Simulation summary

Within r2SCAN+rVV10, Ca3TeS2 [P-3m1] is found to have a bulk-to-shear modulus ratio of 1.46, a P-wave velocity V_P of 5.56 km/s, a shear-wave speed c_s of 3.33 km/s, a mean sound speed of 3.69 km/s, a Debye temperature of 372 K and a lower limit of lattice thermal conductivity of 0.78 W/(m·K).
Within r2SCAN, Sc2MgZrRh4 [R-3m] (remark: metallic, and in good metals electrons carry most of the heat) is found to have a bulk-to-shear modulus ratio of 2.35, a P-wave velocity V_P of 5.53 km/s, a shear-wave speed c_s of 2.88 km/s, a mean sound speed of 3.22 km/s, a Debye temperature of 378 K and a lower limit of lattice thermal conductivity of 0.97 W/(m·K).
Within r2SCAN, Zr5Zn4 [P6_3/mcm] (remark: metallic, and in good metals electrons carry most of the heat) is found to have a bulk-to-shear modulus ratio of 2.13, a P-wave velocity V_P of 4.91 km/s, a shear-wave speed c_s of 2.64 km/s, a mean sound speed of 2.95 km/s, a Debye temperature of 328 K and a lower limit of lattice thermal conductivity of 0.79 W/(m·K).
CrPO4 [Pnma] was studied in r2SCAN+U, where its bulk-to-shear modulus ratio equals 1.54, its P-wave velocity V_P equals 7.96 km/s, its shear-wave speed c_s equals 4.70 km/s, its mean sound speed equals 5.21 km/s, its Debye temperature equals 707 K and its lower limit of lattice thermal conductivity equals 2.0 W/(m·K).
Within r2SCAN, Fe2RhPd3 [Cmmm] (remark: metallic, and in good metals electrons carry most of the heat) is found to have a bulk-to-shear modulus ratio of 2.68, a P-wave velocity V_P of 5.21 km/s, a shear-wave speed c_s of 2.60 km/s, a mean sound speed of 2.92 km/s, a Debye temperature of 360 K and a lower limit of lattice thermal conductivity of 0.99 W/(m·K).
BAsO3 [P2_1/c] was studied in r2SCAN+rVV10, where its bulk-to-shear modulus ratio equals 1.49, its P-wave velocity V_P equals 3.69 km/s, its shear-wave speed c_s equals 2.20 km/s, its mean sound speed equals 2.43 km/s, its Debye temperature equals 312 K and its lower limit of lattice thermal conductivity equals 0.84 W/(m·K).
CaCuO2 [P4/mmm] was studied in r2SCAN, where its bulk-to-shear modulus ratio equals 1.83, its P-wave velocity V_P equals 7.01 km/s, its shear-wave speed c_s equals 3.94 km/s, its mean sound speed equals 4.38 km/s, its Debye temperature equals 576 K and its lower limit of lattice thermal conductivity equals 1.6 W/(m·K).
Within r2SCAN, ordered Hf0.5Ti1.5Fe [P4/mmm] (remark: metallic, and in good metals electrons carry most of the heat) is found to have a bulk-to-shear modulus ratio of 1.86, a P-wave velocity V_P of 4.86 km/s, a shear-wave speed c_s of 2.72 km/s, a mean sound speed of 3.03 km/s, a Debye temperature of 363 K and a lower limit of lattice thermal conductivity of 0.93 W/(m·K).
Cs3GeSe3 [C2/c] was studied in r2SCAN+rVV10, where its bulk-to-shear modulus ratio equals 1.44, its P-wave velocity V_P equals 2.52 km/s, its shear-wave speed c_s equals 1.52 km/s, its mean sound speed equals 1.68 km/s, its Debye temperature equals 150 K and its lower limit of lattice thermal conductivity equals 0.28 W/(m·K).
Sr3Ir4Ga2 [C2/m] was studied in r2SCAN (remark: metallic, and in good metals electrons carry most of the heat), where its bulk-to-shear modulus ratio equals 2.69, its P-wave velocity V_P equals 3.78 km/s, its shear-wave speed c_s equals 1.89 km/s, its mean sound speed equals 2.12 km/s, its Debye temperature equals 223 K and its lower limit of lattice thermal conductivity equals 0.52 W/(m·K).
CrSnS3 [P2_1/m] was studied in r2SCAN+rVV10, where its bulk-to-shear modulus ratio equals 1.72, its P-wave velocity V_P equals 4.23 km/s, its shear-wave speed c_s equals 2.42 km/s, its mean sound speed equals 2.69 km/s, its Debye temperature equals 293 K and its lower limit of lattice thermal conductivity equals 0.68 W/(m·K).
Sc5CN4 [I4/m] was studied in r2SCAN (remark: metallic, and in good metals electrons carry most of the heat), where its bulk-to-shear modulus ratio equals 1.45, its P-wave velocity V_P equals 9.61 km/s, its shear-wave speed c_s equals 5.77 km/s, its mean sound speed equals 6.38 km/s, its Debye temperature equals 838 K and its lower limit of lattice thermal conductivity equals 2.3 W/(m·K).
Within r2SCAN+rVV10, C8H8O6Zn [C2/c] is found to have a bulk-to-shear modulus ratio of 2.99, a P-wave velocity V_P of 4.46 km/s, a shear-wave speed c_s of 2.15 km/s, a mean sound speed of 2.41 km/s, a Debye temperature of 343 K and a lower limit of lattice thermal conductivity of 1.1 W/(m·K).
Within r2SCAN, Ca2Ni4SiP3 [P4mm] (remark: metallic, and in good metals electrons carry most of the heat) is found to have a bulk-to-shear modulus ratio of 1.60, a P-wave velocity V_P of 6.67 km/s, a shear-wave speed c_s of 3.90 km/s, a mean sound speed of 4.32 km/s, a Debye temperature of 530 K and a lower limit of lattice thermal conductivity of 1.4 W/(m·K).
CaAl4Si2O10(OH)2 [Cc] was studied in r2SCAN, where its bulk-to-shear modulus ratio equals 1.75, its P-wave velocity V_P equals 7.99 km/s, its shear-wave speed c_s equals 4.55 km/s, its mean sound speed equals 5.06 km/s, its Debye temperature equals 693 K and its lower limit of lattice thermal conductivity equals 2.0 W/(m·K).
C5H10CuO6 [P2_1] was studied in r2SCAN+rVV10, where its bulk-to-shear modulus ratio equals 2.18, its P-wave velocity V_P equals 4.47 km/s, its shear-wave speed c_s equals 2.39 km/s, its mean sound speed equals 2.67 km/s, its Debye temperature equals 394 K and its lower limit of lattice thermal conductivity equals 1.3 W/(m·K).